Calculated properties

Ca4SbI5 [C2/m], no spin by r2SCAN+rVV10 → cell volume per atom 37.8 A^3/atom
ZnAl4TcSe8 [P-4] by r2SCAN+rVV10 → maximum on-site magnetic moment 3.29 μ_B, J$_{s}$ 0.00 T, min(E$_{non}$-FM) − E$_{FM}$ -36 meV per magnetic atom